First-principles data

IrIn5 (space group Pmma) by DFT (r2SCAN) → absorptive part of the interband relative permittivity at 3 eV 17, absorptive part of the interband relative permittivity at 5 eV 5.8
Sr2AuP2 (space group C2/m, monoclinic) by r²SCAN+rVV10 → absorptive part of the interband relative permittivity at 0.5 eV 1.5, absorptive part of the interband relative permittivity at 0.75 eV 3.1, absorptive part of the interband relative permittivity at 1 eV 3.8, absorptive part of the interband relative permittivity at 1.25 eV 4.8, absorptive part of the interband relative permittivity at 1.5 eV 8.2, absorptive part of the interband relative permittivity at 2 eV 9.3
LiSr2PtN2 (space group Pmmm, orthorhombic) by DFT (r2SCAN) → absorptive part of the interband relative permittivity at 0.5 eV 0.01, absorptive part of the interband relative permittivity at 0.75 eV 0.00, absorptive part of the interband relative permittivity at 1 eV 0.10, absorptive part of the interband relative permittivity at 1.25 eV 0.63, absorptive part of the interband relative permittivity at 1.5 eV 1.2, absorptive part of the interband relative permittivity at 2 eV 2.3
MgSn (space group Amm2, orthorhombic) by DFT (r2SCAN) → absorptive part of the interband relative permittivity at 3 eV 11, absorptive part of the interband relative permittivity at 5 eV 2.2
Pr2Rh3Ge (space group R-3m, rhombohedral) by DFT (r2SCAN) → absorptive part of the interband relative permittivity at 3 eV 16, absorptive part of the interband relative permittivity at 5 eV 8.9
Nb2RhTe6 (space group C2/m, monoclinic) by r²SCAN+rVV10 → absorptive part of the interband relative permittivity at 3 eV 12, absorptive part of the interband relative permittivity at 5 eV 8.7
BaLaPd2In4 (space group Amm2) by DFT (r2SCAN) → absorptive part of the interband relative permittivity at 0.5 eV 70, absorptive part of the interband relative permittivity at 0.75 eV 34, absorptive part of the interband relative permittivity at 1 eV 28, absorptive part of the interband relative permittivity at 1.25 eV 27, absorptive part of the interband relative permittivity at 1.5 eV 22, absorptive part of the interband relative permittivity at 2 eV 22
NbRuPtZn (space group I-4m2, tetragonal) by DFT (r2SCAN) → absorptive part of the interband relative permittivity at 3 eV 27, absorptive part of the interband relative permittivity at 5 eV 9.2
YbGa2Se4 (space group Cccm, orthorhombic) by r²SCAN+rVV10 → absorptive part of the interband relative permittivity at 0.5 eV 6.2, absorptive part of the interband relative permittivity at 0.75 eV 3.8, absorptive part of the interband relative permittivity at 1 eV 2.1, absorptive part of the interband relative permittivity at 1.25 eV 1.6, absorptive part of the interband relative permittivity at 1.5 eV 1.1, absorptive part of the interband relative permittivity at 2 eV 0.93
Y5AsTe5 (space group C2/m, monoclinic) by r²SCAN+rVV10 → absorptive part of the interband relative permittivity at 0.5 eV 2.2, absorptive part of the interband relative permittivity at 0.75 eV 4.9, absorptive part of the interband relative permittivity at 1 eV 7.0, absorptive part of the interband relative permittivity at 1.25 eV 3.2, absorptive part of the interband relative permittivity at 1.5 eV 1.9, absorptive part of the interband relative permittivity at 2 eV 2.7
ordered Ta0.5Nb0.5Zn2 (space group F-43m, cubic) by DFT (r2SCAN) → absorptive part of the interband relative permittivity at 0.5 eV 38, absorptive part of the interband relative permittivity at 0.75 eV 36, absorptive part of the interband relative permittivity at 1 eV 40, absorptive part of the interband relative permittivity at 1.25 eV 47, absorptive part of the interband relative permittivity at 1.5 eV 22, absorptive part of the interband relative permittivity at 2 eV 19
Th2ScNi2 (space group P4/mbm, tetragonal) by DFT (r2SCAN) → absorptive part of the interband relative permittivity at 0.5 eV 94, absorptive part of the interband relative permittivity at 0.75 eV 64, absorptive part of the interband relative permittivity at 1 eV 54, absorptive part of the interband relative permittivity at 1.25 eV 45, absorptive part of the interband relative permittivity at 1.5 eV 32, absorptive part of the interband relative permittivity at 2 eV 23
CaPtAl4 (space group Pmma, orthorhombic) by DFT (r2SCAN) → absorptive part of the interband relative permittivity at 3 eV 22, absorptive part of the interband relative permittivity at 5 eV 5.3
LaCuAu2 (space group C2/c, monoclinic) by DFT (r2SCAN) → absorptive part of the interband relative permittivity at 3 eV 12, absorptive part of the interband relative permittivity at 5 eV 7.3
Hf2ZrSi (space group Cmcm, orthorhombic) by DFT (r2SCAN) → absorptive part of the interband relative permittivity at 3 eV 13, absorptive part of the interband relative permittivity at 5 eV 9.2
half-Heusler TiIrSn by DFT (r2SCAN) → absorptive part of the interband relative permittivity at 0.5 eV 22, absorptive part of the interband relative permittivity at 0.75 eV 16, absorptive part of the interband relative permittivity at 1 eV 7.2, absorptive part of the interband relative permittivity at 1.25 eV 3.6, absorptive part of the interband relative permittivity at 1.5 eV 2.9, absorptive part of the interband relative permittivity at 2 eV 31